DFT results

1. Cr₄SiS₈ [F4̄3m, no. 216]: DFT-r2SCAN unit cell volume 959.4 Å³, number of atoms in the cell 52
2. BaPbMo₂O₈ (barium lead molybdenum oxide) [I4̄, no. 82]: vdW-DF-C09 volume of the unit cell 371.8 Å³, number of formula units Z 2, volume per atom 15.49 Å³
3. CuSiB₆ [Pbca, no. 61]: HSEsol cell volume (Z = 8) 558.1 Å³
4. η-AuSn₄ [Ccce, no. 68]: DFT (LDA) cell volume (20 atoms) 491.3 Å³
5. Ir₂Ni intermetallic [Fmmm, no. 69]: DFT-PBEsol cell volume V 155.0 Å³, number of atoms in the cell 12
6. Ca2SiSe4 [Cmmm]: CAM-B3LYP cell volume V (14 atoms) 382.5 Å³, volume per atom 27.32 Å³
7. Ti₄W intermetallic [I4/m, no. 87]: DFT-HSE06 cell volume V (10 atoms) 170.1 Å³
8. Ni₄AuAl₃ intermetallic [P4/mmm, no. 123]: DFT-r2SCAN unit cell volume (8 atoms) 98.16 Å³
9. Ge5Si2C [P3m1]: SevenNet-0 (machine-learned potential) unit-cell volume (Z = 1) 155.5 Å³, volume per atom 19.44 Å³
10. ZrTiCl₄F₂ [I4/mmm, no. 139]: DFT-r2SCAN cell volume 399.4 Å³, number of formula units Z 2
11. SrCa2Mg6Sb6 [P-31m]: vdW-DF2 volume of the unit cell (15 atoms) 465.7 Å³
12. δ-TiH2 [Fm-3m]: PET-OMATPES (a learned potential that was trained on r2SCAN), at its own relaxed structure and not DFT's volume of the unit cell (Z = 4) 85.68 Å³
13. Ba₄Nb₂O₉ (barium niobium oxide) [Cm, no. 8]: DFT-r2SCAN volume of the conventional unit cell (30 atoms) 520.8 Å³
14. Re3Ir5 [Pmm2]: DFT-PBEsol unit cell volume (8 atoms) 113.6 Å³
15. VN [I4/mmm]: PET-OMat-S (machine-learned potential) unit cell volume (4 atoms) 35.11 Å³
16. Ti₃TaSi₂Ge₂ [Pmmm, no. 47]: DFT (LDA) unit-cell volume (8 atoms) 118.6 Å³
17. RbAg3Br6 [Cmmm]: PET-MAD-S 1.6 (machine-learned potential) volume of the unit cell (Z = 2) 619.1 Å³
18. PdZrTe₃ (palladium zirconium telluride) [P2₁/m, no. 11]: r2SCAN+rVV10 unit-cell volume (Z = 2) 274.2 Å³
19. MgMn₂O₄ (magnesium manganese oxide) [Cmcm, no. 63]: PET-OMat-S (machine-learned potential) cell volume (Z = 4) 283.2 Å³, volume per atom 10.12 Å³
20. CaMgGe (calcium magnesium germanide) [P6̄2m, no. 189]: DFT-PBEsol volume of the unit cell (9 atoms) 203.2 Å³
21. RhO(OH) [P2₁/c, no. 14]: DFT-r2SCAN volume of the unit cell (16 atoms) 132.0 Å³
22. Zr₂N₂O [C2/m, no. 12]: DFT-PBEsol unit cell volume 273.8 Å³, number of formula units Z 4
23. W5Mo3 [R32]: DFT-PBEsol cell volume V (hexagonal axes) 379.5 Å³, number of formula units Z 3, volume per atom 15.81 Å³
24. InGa3Ge4O14 [R-3m]: DFT-HSE06 unit cell volume (hexagonal axes) 642.0 Å³, number of formula units Z 3
25. LiCa₂CoN₂ (lithium calcium cobalt nitride) [P4₂/mnm, no. 136]: DFT-r2SCAN unit cell volume 183.4 Å³, number of formula units Z 2, volume per atom 15.28 Å³
26. Y₃RhPt₂Ga₂Sn [Amm2, no. 38]: DFT-r2SCAN volume of the conventional unit cell 360.7 Å³, number of atoms in the cell 18
27. Zr₄NiCu intermetallic [I422, no. 97]: OFR2 unit cell volume (12 atoms) 218.9 Å³
28. Be₂BrCl₃ [P2₁, no. 4]: DFT-HSE06 cell volume V 323.5 Å³, number of formula units Z 2
29. CCl₄ [Cmc2₁, no. 36]: HSE06+D3 volume of the conventional unit cell (Z = 4) 575.2 Å³
30. LuGaO3 [C2/m]: SevenNet-l3i5 (machine-learned potential) unit cell volume (20 atoms) 246.6 Å³, volume per atom 12.33 Å³
31. orthorhombic WTe₂: LAK unit cell volume 347.6 Å³, number of atoms in the cell 12, volume per atom 28.97 Å³
32. NbAu intermetallic [Cmme, no. 67]: BLYP cell volume V 151.6 Å³, number of atoms in the cell 8